1. Ba2Sr3Au2 (C2/m, No. 12): r²SCAN unit cell volume 595.0 Å³, number of formula units Z 2, volume per atom 42.50 Å³
2. Cu4Au3Ga2 (C2/m, No. 12): r²SCAN unit cell volume (Z = 2) 257.9 Å³
3. Sc6Bi4SeS (C2/m): PBEsol unit cell volume (24 atoms) 564.0 Å³
4. W2MoS6 (Cm): PBE+D3(BJ) unit cell volume (Z = 2) 311.5 Å³
5. Sc3BiSbTe (C2/c): PBEsol (remark: doubtful: it relaxed to a cell whose proportions differ from the given one's by over 8%) unit cell volume (24 atoms) 600.1 Å³
6. zinc-blende cadmium telluride: PET-OMat-S (machine-learned potential) unit cell volume (8 atoms) 291.1 Å³
7. YInN2 (Pmma): r²SCAN unit cell volume 127.4 Å³, number of formula units Z 2
8. SrPd2As2 (I4/mmm): PBEsol unit cell volume (Z = 2) 194.4 Å³, volume per atom 19.44 Å³
9. RuGe (Pm-3m): r²SCAN+rVV10 unit cell volume (Z = 1) 27.22 Å³
10. Zn4SiGeO8 (C2/m): rigid-ion Morse (force field) unit cell volume 280.5 Å³, number of atoms in the cell 28, volume per atom 10.02 Å³
11. trinickel silicide (Pm-3m, No. 221): LDA unit cell volume (Z = 1) 40.28 Å³
12. TaPtAs2Br2 (Pm, No. 6): PBE+D3(BJ) unit cell volume 133.8 Å³, number of atoms in the cell 6, volume per atom 22.30 Å³
13. Ti4ZnAlN2 (P-6m2, No. 187): PBEsol unit cell volume 102.4 Å³, number of formula units Z 1
14. alpha-cristobalite silica (P4_12_12, No. 92): PBE+D3(BJ) unit cell volume (Z = 4) 162.4 Å³
15. Al4Te3 (R-3m, No. 166): PBEsol unit cell volume (hexagonal axes, Z = 3) 499.2 Å³
16. GaAlSeS (P3m1): MACE-MPA-0+D3(BJ) (machine-learned potential) unit cell volume 186.5 Å³, number of formula units Z 2, volume per atom 23.31 Å³
17. hcp scandium: PBEsol unit cell volume (2 atoms) 47.27 Å³
18. Zr2VS4Te2 (Cm, No. 8): r²SCAN+D3(BJ) unit cell volume 453.2 Å³, number of atoms in the cell 18
19. Tb2Ni2Cd (Cmmm, No. 65): r²SCAN unit cell volume (10 atoms) 202.0 Å³
20. NaPt3Cu22 (P4/nmm, No. 129): r²SCAN unit cell volume 677.0 Å³, number of formula units Z 2
21. Ti4RuPd (P4/mmm, No. 123): r²SCAN unit cell volume (Z = 1) 92.96 Å³
22. In2PAs (Pmn2_1, No. 31): GFN1-xTB (tight binding) unit cell volume 218.0 Å³, number of formula units Z 2, volume per atom 27.26 Å³
23. antiperovskite manganese copper nitride: r²SCAN unit cell volume (5 atoms) 60.95 Å³
24. Tl2LaNpS4 (P2/m): r²SCAN+rVV10 unit cell volume (Z = 1) 224.2 Å³
25. CdBr3 (C2, No. 5): GAM unit cell volume (Z = 4) 613.1 Å³
26. Na2YReN4 (I2_12_12_1, No. 24): r²SCAN unit cell volume 460.2 Å³, number of formula units Z 4, volume per atom 14.38 Å³
27. SnMoO5 (P-1): r²SCAN+rVV10 unit cell volume (70 atoms) 847.7 Å³
28. TaCu (R-3m, No. 166): r²SCAN unit cell volume (hexagonal axes) 92.14 Å³, number of formula units Z 3
29. Ca3HfZr2Sb6 (Cm): SG4 unit cell volume (Z = 2) 657.2 Å³, volume per atom 27.38 Å³
30. MgAl2HfO6 (P4/mmm, No. 123): MACE-MPA-0 (machine-learned potential) unit cell volume (10 atoms) 97.14 Å³
31. ZrNb2C2 (Immm, No. 71): r²SCAN unit cell volume 141.6 Å³, number of atoms in the cell 10
32. ReCoB (Pnma, No. 62): PBEsol unit cell volume (12 atoms) 116.8 Å³, volume per atom 9.735 Å³